First-principles data

Co2NiAg in No. 99, (110) facet, film 3.7 angstroms in thickness | PBEsol+DMFT | electronic heat capacity coefficient γ: 178.80 mJ/(mol K²)
Sc3Fe2Co6Ni in No. 166 | PBEsol+DMFT | electronic heat capacity coefficient γ: 111.92 mJ/(mol K²)
SrRu2O6 in P-31m | PBEsol+DMFT | electronic heat capacity coefficient γ: 9.765 mJ/(mol K²)
VSe2 in No. 166 | PBEsol+DMFT | electronic heat capacity coefficient γ: 12.744 mJ/(mol K²)